Simulation summary

BaLa2ZnO5 in I4/mcm, missing lanthanum atom (VLa)
functional: r2SCAN with HSE06 band edges
remark: further charges may be stable
zero-phonon line for electron capture in charge state -2: 3.52 eV
lattice relaxation energy for electron capture by the -2 charge state: 0.93 eV
average vibrational quantum for electron capture by a centre of charge -2: 52 meV
lower bound on the HR factor for electron capture at charge -2: 17.8
classical energy barrier to non-radiative electron capture by the defect in charge state -2: 1.80 eV
emission peak energy for radiative electron capture in charge state -2: 2.59 eV

Mg4Ir7Si6 in Im-3m
functional: r2SCAN meta-GGA
Ir 5d projected DOS at the Fermi level (states/eV per Ir atom): 0.51
Si 3p projected DOS at the Fermi level (states/eV per Si atom): 0.35

KCu2SnF8 in P-1
functional: r2SCAN+U
unscreened plasma frequency: 0.42 eV
root-mean-square Fermi velocity: 0.58 ×10⁵ m/s
ρ·λ: 175 ×10⁻¹⁶ Ω m²
lowest free-carrier plasma energy: 0.18 eV
largest intraband plasma frequency: 0.62 eV
figure of merit ρλ along the optimal transport axis: 88.0 ×10⁻¹⁶ Ω m²

Cu3O2(AsO4) in Cmc21
functional: r2SCAN meta-GGA
atomic volume: 12 A^3/atom